At the r²SCAN + SOC level, orthorhombic As2MnNa3 (Ibam, orthorhombic) shows a MCA constant of 0.86 MJ/m³, a magnetic anisotropy energy (MAE) of 0.77 meV per magnetic atom, an anisotropy field of 6.7 T, a hardness parameter κ of 3.21, a theoretical maximum energy product of 21 kJ/m³ and a net spin magnetization of 0.33 T. At the r²SCAN + SOC level, rhombohedral B2MnO6Sr2 (R-3m, rhombohedral) shows a MCA constant of 0.020 MJ/m³. According to r²SCAN + SOC, trigonal Cr2Mn3Te8 (P-3m1, trigonal) has a MCA constant of 2.87 MJ/m³, a magnetic anisotropy energy (MAE) of 1.2 meV per magnetic atom, an anisotropy field of 12 T, a hardness parameter κ of 3.23, a theoretical maximum energy product of 69 kJ/m³ and a net spin magnetization of 0.59 T. According to r²SCAN + SOC, rhombohedral Ca3Ni6PdPt2 (R-3m, rhombohedral) has a MCA constant of 0.98 MJ/m³, a magnetic anisotropy energy (MAE) of 0.19 meV per magnetic atom and a net spin magnetization of 0.19 T. At the r²SCAN + SOC level, orthorhombic MnN3Y2 (Immm, orthorhombic) shows a MCA constant of 0.87 MJ/m³ and a magnetic anisotropy energy (MAE) of 0.42 meV per magnetic atom. At the r²SCAN + SOC level, Ta3VFe2 (P4/mmm) shows a MCA constant of 9.52 MJ/m³ and a magnetic anisotropy energy (MAE) of 1.8 meV per magnetic atom. At the r²SCAN + SOC level, NaLi2CrF6 (R3) shows a MCA constant of 0.0024 MJ/m³, a magnetic anisotropy energy (MAE) of 0.0016 meV per magnetic atom and a net spin magnetization of 0.32 T. At the r²SCAN + SOC level, rhombohedral Co8Sc3Ti (R3m, rhombohedral) shows a MCA constant of -0.061 MJ/m³, a magnetic anisotropy energy (MAE) of -0.0068 meV per magnetic atom and a net spin magnetization of 0.59 T.